Task: estimate the DFT-LDA result for MgSn in R$\bar{3}$m.
Answer: unit cell volume (hexagonal axes) 136.5 Å³ and number of atoms in the cell 6

Task: estimate the r2SCAN+rVV10 result for LiBeB$_{4}$N$_{5}$ in Cmcm.
Answer: unit cell volume 396.9 Å³ and number of atoms in the cell 44

Task: estimate the r2SCAN meta-GGA result for europium(II) metaborate in C2/c.
Answer: unit cell volume 638.4 Å³ and number of formula units Z 8

Task: estimate the r2SCAN meta-GGA result for InGe2 in C2/m.
Answer: unit-cell volume (6 atoms) 127.9 Å³

Q: What does r2SCAN meta-GGA give for Ti$_{4}$NbC$_{4}$ in I4/m?
A: The unit cell volume (18 atoms) is 206.8 Å³.

Q: What does rev-vdW-DF2 give for ordered VCl$_{0.5}$I$_{2.5}$ in Amm2?
A: The cell volume (16 atoms) is 524.7 Å³.

Q: What does PET-OMat-S (machine-learned potential) give for In$_{2}$Ga$_{2}$Al$_{2}$N$_{3}$AsP$_{2}$ in P1?
A: The cell volume V (12 atoms) is 209.5 Å³ and the volume per atom is 17.46 Å³.

Q: What does DFT (PBEsol) give for Zn4Hg2SeSTe4 in C2?
A: The unit cell volume (Z = 2) is 660.1 Å³.

Task: estimate the DFT (PBEsol) result for ordered Zr$_{1.5}$Hf$_{0.5}$N in Amm2.
Answer: cell volume V (12 atoms) 186.8 Å³

Task: estimate the HSE06 hybrid DFT result for Ca$_{2}$PdIn in P4/mmm.
Answer: unit cell volume 102.0 Å³, number of formula units Z 1 and volume per atom 25.50 Å³

Q: What does r2SCAN meta-GGA give for Rb$_{2}$Ba$_{6}$Sb$_{5}$HO in I4/mcm?
A: The unit cell volume is 2235 Å³ and the number of atoms in the cell is 60.

Q: What does MS0 give for BaLa$_{2}$Se$_{3}$ in P$\bar{3}$m1?
A: The cell volume is 183.9 Å³ and the number of formula units Z is 1.

Task: estimate the r2SCAN+U result for Co(HF$_{2}$)$_{3}$ in C2/m.
Answer: volume of the unit cell (Z = 2) 187.2 Å³ and volume per atom 9.360 Å³

Task: estimate the DFT (PBEsol) result for Zr6CoIn2 in P-62m.
Answer: volume of the conventional unit cell 186.9 Å³, number of formula units Z 1 and volume per atom 20.77 Å³

Task: estimate the DFT (PBE) result for CrAu$_{4}$ in I4/m.
Answer: cell volume V (10 atoms) 173.9 Å³

Q: What does r2SCAN+rVV10 give for potassium metathioborate in R$\bar{3}$c?
A: The volume of the conventional unit cell (hexagonal axes) is 1729 Å³ and the number of atoms in the cell is 72.

Task: estimate the PET-OMat-S (machine-learned potential) result for MnCoP in Pnma.
Answer: volume of the conventional unit cell 135.6 Å³, number of formula units Z 4 and volume per atom 11.30 Å³

Q: What does GFN1-xTB (tight binding) give for Ge$_{7}$Sn in P3m1?
A: The unit cell volume is 201.7 Å³, the number of formula units Z is 1 and the volume per atom is 25.22 Å³.

Q: What does DFT (PBEsol) give for CaBi$_{2}$HfO$_{6}$ in P$\bar{6}$m2?
A: The volume of the conventional unit cell (10 atoms) is 154.5 Å³.

Task: estimate the vdW-DF-cx result for Co$_{4}$SiGe$_{3}$ in R3.
Answer: unit cell volume (hexagonal axes) 283.9 Å³ and number of formula units Z 3

Q: What does DFT (PBEsol) give for ZrSnS4 in P21?
A: The unit cell volume is 257.2 Å³, the number of atoms in the cell is 12 and the volume per atom is 21.44 Å³.

Q: What does HSE06 hybrid DFT give for SnGeS$_{3}$ in P2$_{1}$/c?
A: The unit-cell volume is 556.2 Å³ and the number of atoms in the cell is 20.

Q: What does DFT (PBE) give for BaCaTi$_{2}$O$_{6}$ in P4/mmm?
A: The unit-cell volume (10 atoms) is 124.3 Å³.

Task: estimate the r2SCAN meta-GGA result for IrCo$_{2}$PtSi$_{4}$ in Pm.
Answer: volume of the conventional unit cell 104.7 Å³ and number of atoms in the cell 8